1. 4H-silicon carbide, missing Si atom: r²SCAN (remark: v_Si can rearrange into a lower defect) E(0/−) - E_VBM 0.90 eV, E(−/2−) - E_VBM 2.03 eV, E(2−/3−) - E_VBM 2.34 eV
2. lutetium pyrogermanate (Lu2Ge2O7) in P-1, missing Ge atom, 2i site at (0.3, 0.33, 0.73): r2SCAN with HSE06 band edges (remark: further charges may be stable) E(0/2−) - E_VBM 2.45 eV, E_CBM - E(0/2−) 2.85 eV, E(2−/3−) - E_VBM 2.85 eV, E_CBM - E(2−/3−) 2.46 eV, E(3−/4−) - E_VBM 2.86 eV, E_CBM - E(3−/4−) 2.45 eV
3. ZB gallium arsenide, B–vacancy complex (B(Ga)–V(Ga)): r²SCAN (remark: B_Ga–v_Ga can rearrange into a lower defect) E(−/2−) - E_VBM 0.34 eV, E(2−/3−) - E_VBM 0.60 eV
4. lanthanum disilicate (La2Si2O7) in P1, Si-site P, position 1a, x/a = 0.46, y/b = 0.87, z/c = 0.05: HSE06 E(+/−) - E_VBM 4.95 eV, E_CBM - E(+/−) 1.21 eV
5. chalcopyrite magnesium silicon phosphide in I-42d, P-site O: r2SCAN with HSE06 band edges E(+/0) - E_VBM 0.97 eV, E_CBM - E(+/0) 1.03 eV, E(0/−) - E_VBM 1.67 eV, E_CBM - E(0/−) 0.33 eV
6. BRbSe3 in P21/c, Se-site Cl, 4e site (0.04, 0.69, 0.86): r2SCAN+rVV10 with HSE06 band edges E(0/−) - E_VBM 1.35 eV, E_CBM - E(0/−) 1.15 eV
7. O3Sr2Zn in Pnma, Zn-site vanadium: r2SCAN with HSE06 band edges E(3+/2+) - E_VBM 1.77 eV, E_CBM - E(3+/2+) 2.53 eV, E(2+/+) - E_VBM 2.63 eV, E_CBM - E(2+/+) 1.66 eV, E(+/0) - E_VBM 4.02 eV
8. B2CaGeO6 in R-3, Ca-site Li: DD-RSH-CAM (remark: further charges may be stable) E(0/−) - E_VBM 2.67 eV, E_CBM - E(0/−) 6.31 eV
9. C40 chromium disilicide in P6222, Si-site Sb: HSE06 E(+/0) - E_VBM 0.84 eV, E_CBM - E(+/0) 0.53 eV
10. aragonite-type praseodymium borate, H interstitial: DD-RSH-CAM (remark: 4f levels left out) E(+/−) - E_VBM 5.24 eV, E_CBM - E(+/−) 2.78 eV
11. zircon-type lutetium orthovanadate, Lu-site Zr: HSE06 (remark: further charges may be stable) E(+/0) - E_VBM 3.68 eV, E_CBM - E(+/0) 0.80 eV
12. GeN4SiZn2 in P21, Zn-site Al, position 2a, x/a = 0.41, y/b = 0.5, z/c = 0.88: HSE06 E(+/0) - E_VBM 4.12 eV, E_CBM - E(+/0) 0.04 eV
13. α-As2Te3 in C2/m, Sb on Te's site, site 4i at 0.28 0 0.34: HSE06 E(+/−) - E_VBM 0.13 eV, E_CBM - E(+/−) 0.61 eV
14. O7STe2 in Pmn21, H interstitial: HSE06 (remark: The perfect crystal gains by a distortion that a defect or a carrier set off in another calculation, so it is probably unstable at 0 K, and these numbers are for the undistorted form) E(+/−) - E_VBM 3.06 eV, E_CBM - E(+/−) 1.39 eV
15. La2ZnPtO6 in P21/c, Pt on Zn's site: r2SCAN with HSE06 band edges (remark: further charges may be stable) E(2+/+) - E_VBM 1.80 eV, E_CBM - E(2+/+) 1.55 eV, E(+/0) - E_VBM 2.12 eV, E_CBM - E(+/0) 1.22 eV, E(0/−) - E_VBM 2.75 eV
16. AgGaSeTe in Cc, H interstitial: HSE06 E(+/−) - E_VBM 0.95 eV, E_CBM - E(+/−) 0.34 eV